Computed values

Task: estimate the r2SCAN meta-GGA result for Y2Pt4AgGa3 [P-4m2].
Answer: field gradient Vzz (Y) 5.87 ×10²¹ V/m², field gradient's asymmetry (Y) 0.08, field gradient Vzz (Ag) -4.95 ×10²¹ V/m² and field gradient's asymmetry (Ag) 0.00

Q: What does r²SCAN+rVV10 give for SrCaPdAl intermetallic [R3m, #160]?
A: The field gradient Vzz (Sr) is -1.68 ×10²¹ V/m², the field gradient's asymmetry (Sr) is 0.00, the quadrupole coupling size (Sr) is 12.4 MHz, the highest NQR line (Sr) is 2.07 MHz, the field gradient Vzz (Ca) is 0.43 ×10²¹ V/m² and the field gradient's asymmetry (Ca) is 0.00.

Task: estimate the r2SCAN meta-GGA result for Y2Zn5Ga3 intermetallic [Ibam, #72].
Answer: field gradient Vzz (Y) 4.12 ×10²¹ V/m² and field gradient's asymmetry (Y) 0.08

Q: What does r2SCAN meta-GGA give for Ti4Zn3Al intermetallic [Pmmm, #47]?
A: The field gradient Vzz (Al) is -2.28 ×10²¹ V/m², the field gradient's asymmetry (Al) is 0.03, the quadrupole coupling size (Al) is 8.10 MHz and the highest NQR line (Al) is 2.43 MHz.

Task: estimate the r²SCAN+rVV10 result for the lanthanum gold antimonide La2AuSb [Cmcm, #63].
Answer: field gradient Vzz (Sb) 1.32 ×10²¹ V/m², quadrupole coupling size (Sb) 17.3 MHz and highest NQR line (Sb) 5.08 MHz

Task: estimate the r2SCAN meta-GGA result for tetragonal AgGaS2.
Answer: field gradient Vzz (Ag) 5.40 ×10²¹ V/m², field gradient's asymmetry (Ag) 0.00, field gradient Vzz (Ga) -0.128 ×10²¹ V/m², field gradient's asymmetry (Ga) 0.01, quadrupole coupling size (Ga) 0.528 MHz and highest NQR line (Ga) 0.264 MHz

Q: What does r²SCAN+rVV10 give for CaLa5Se8 [I-4]?
A: The field gradient Vzz (Ca) is 1.89 ×10²¹ V/m², the field gradient's asymmetry (Ca) is 0.00, the quadrupole coupling size (Ca) is 1.87 MHz and the highest NQR line (Ca) is 0.401 MHz.

Q: What does r2SCAN meta-GGA give for Cu3Ag intermetallic [Cmmm, #65]?
A: The field gradient Vzz (Ag) is -0.42 ×10²¹ V/m² and the field gradient's asymmetry (Ag) is 0.93.